When GaAuTi (F-43m, no. 216) is calculated with r2SCAN, the cell volume is 221.3 Å³ and the number of atoms in the cell is 12. When Ta8C5 (R-3m) is calculated with SevenNet-l3i5 (machine-learned potential), the cell volume (hexagonal axes, Z = 3) is 518.8 Å³. When Sc2InB3 (P-3m1) is calculated with r2SCAN, the cell volume is 159.1 Å³ and the number of atoms in the cell is 12. We ran r²SCAN+D3(BJ) on rocksalt GeC and found that its cell volume (Z = 4) is 81.15 Å³. We ran r2SCAN on Sn3PtLa (P21/m, no. 11) and found that its cell volume is 256.0 Å³, its number of formula units Z is 2 and its volume per atom is 25.60 Å³. We ran LDA on Ge2SSe (P21/m, no. 11) and found that its cell volume is 163.1 Å³, its number of atoms in the cell is 8 and its volume per atom is 20.39 Å³. When CdHgMg2Se4 (I-42m, no. 121) is calculated with r²SCAN+rVV10, the cell volume is 436.3 Å³ and the number of formula units Z is 2. When ZnMg3Te4 (P-43m, no. 215) is calculated with PBE, the cell volume is 265.6 Å³ and the number of atoms in the cell is 8. When MnCoS3 (P21/m, no. 11) is calculated with r2SCAN (remark: doubtful), the cell volume is 163.4 Å³, the number of atoms in the cell is 10 and the volume per atom is 16.34 Å³. When HgCd2SeS2 (I-4m2) is calculated with r²SCAN+rVV10, the cell volume (12 atoms) is 315.6 Å³. We ran r2SCAN on Sc3RuAg2 (P4/mmm) and found that its cell volume is 111.9 Å³ and its number of atoms in the cell is 6. We ran vdW-DF-C09 on Pt5Ir3 (P4/mmm, no. 123) and found that its cell volume (8 atoms) is 118.4 Å³. We ran PET-MAD-S 1.6 (machine-learned potential) on Zn5Pb2S4Se3 (R3m, no. 160) and found that its cell volume (hexagonal axes) is 1028 Å³ and its number of formula units Z is 3. When LiO8 (P-1, no. 2) is calculated with HSE06+D3(BJ), the cell volume (9 atoms) is 93.53 Å³. When Ni3CoGe2 (P3m1, no. 156) is calculated with PET-OMat-S (machine-learned potential), the cell volume is 141.4 Å³ and the number of formula units Z is 2. We ran HISS on Ni2MgTe3 (P6322, no. 182) and found that its cell volume (12 atoms) is 244.7 Å³ and its volume per atom is 20.40 Å³. When GaCu2Ca (R-3m, no. 166) is calculated with r2SCAN, the cell volume (hexagonal axes, 12 atoms) is 226.9 Å³ and the volume per atom is 18.91 Å³. We ran r2SCAN on β-PbO2 and found that its cell volume (6 atoms) is 85.09 Å³. When SiGe (Iba2, no. 45) is calculated with PBEsol, the cell volume is 308.1 Å³ and the number of formula units Z is 8. We ran SevenNet-l3i5 (machine-learned potential) on B20-type MnGe and found that its cell volume is 107.7 Å³ and its number of atoms in the cell is 8. When Ca2SnSe2S2 (Pbam) is calculated with HSE06, the cell volume is 343.2 Å³, the number of formula units Z is 2 and the volume per atom is 24.51 Å³. When GeC7 (Cm, no. 8) is calculated with r2SCAN, the cell volume is 115.0 Å³, the number of formula units Z is 2 and the volume per atom is 7.187 Å³. We ran r²SCAN+rVV10 on BiYS3 (P21/m, no. 11) and found that its cell volume (10 atoms) is 268.6 Å³. We ran r2SCAN on Nb12O29 (C2/m) and found that its cell volume is 1154 Å³ and its number of atoms in the cell is 82. When Al3PtLu2 (R-3m, no. 166) is calculated with BEEF-vdW, the cell volume (hexagonal axes) is 337.9 Å³, the number of formula units Z is 3 and the volume per atom is 18.77 Å³. When WB4 (Immm) is calculated with PBEsol, the cell volume is 84.52 Å³, the number of atoms in the cell is 10 and the volume per atom is 8.452 Å³. We ran HSE06+D3(BJ) on Sn2HfS6 (P-31m, no. 162) and found that its cell volume (Z = 1) is 197.2 Å³ and its volume per atom is 21.91 Å³. We ran r2SCAN on HgMgS2 (R-3m, no. 166) and found that its cell volume (hexagonal axes) is 289.0 Å³ and its number of formula units Z is 3. When SnMgO2 (Ama2, no. 40) is calculated with MACE-MPA-0 (machine-learned potential), the cell volume (32 atoms) is 505.3 Å³. When MoVHf2Si2 (P-4m2, no. 115) is calculated with r2SCAN, the cell volume is 97.32 Å³ and the number of formula units Z is 1. We ran PBE on Ga7Ni3Pd4 (R3, no. 146) and found that its cell volume (hexagonal axes, 42 atoms) is 593.9 Å³. When AlWNb2C2 (P63mc, no. 186) is calculated with PET-OMAD-S (machine-learned potential), the cell volume (Z = 2) is 153.6 Å³ and the volume per atom is 12.80 Å³.